Computed values

GdIr2 (Fd-3m) by AM05 → net moment 7.0 μB/formula unit
SnTh2S5 (Pbam, No. 55) by r²SCAN+rVV10 → total magnetic moment 0.00 μB/formula unit
Co3MnGe2 (P-3m1, No. 164) by DFT (r2SCAN) → magnetic moment 6.19 μB per formula unit
CoMoTiHf (P4mm, No. 99) by TASK (remark: doubtful) → total spin moment 0.50 μB per formula unit
NiPtCoRu (Pmmm, No. 47) by DFT (PBE) (remark: another spin order may be lower) → magnetic moment 2.75 μB per formula unit
GaNbHfC (P3m1, No. 156) by DFT (PBEsol) → magnetic moment 0.00 μB/formula unit
CrCo4SiO8 (C2, No. 5) by DFT (r2SCAN) (remark: another spin order may be lower) → magnetic moment per formula unit 2.00 μB
CaBi3O7 (Pnma) by DFT (r2SCAN) → net moment per formula unit 0.00 μB
K2CdFeF6 (P4/mmm) by DFT (r2SCAN) → net moment 0.00 μB/formula unit
Au2PtBa2Cs (Cmcm, No. 63) by DFT (PBE) → total magnetic moment 0.00 μB/formula unit
Zr2SbP (P6_3/mmc, No. 194) by DFT (r2SCAN) → total magnetic moment 0.00 μB per formula unit
Al2CoSO8 (Cmmm, No. 65) by DFT (PBEsol) (remark: another spin order may be lower) → magnetic moment per formula unit 1.00 μB
U5ON4 (P-1) by DFT (r2SCAN) → total magnetic moment 0.00 μB per formula unit
Ga3Ir (P4_2/mnm, No. 136) by r²SCANh → net magnetic moment 0.00 μB/formula unit
CuLaTeSe (P2_1/m, No. 11) by DFT (r2SCAN) → magnetic moment 0.00 μB/formula unit
AgNa2SbS4 (I-42m, No. 121) by DFT (r2SCAN) → magnetic moment 0.00 μB/formula unit